CuZn<sub>2</sub>P<sub>2</sub>O<sub>8</sub> [P-1] by HSE06 -> largest spin moment on one atom 0.756 μB
FeZrF<sub>6</sub> [P4/mmm], ordered P4/mmm structure with 67% unlike-atom pairs by r²SCAN -> largest spin moment on one atom 3.744 μB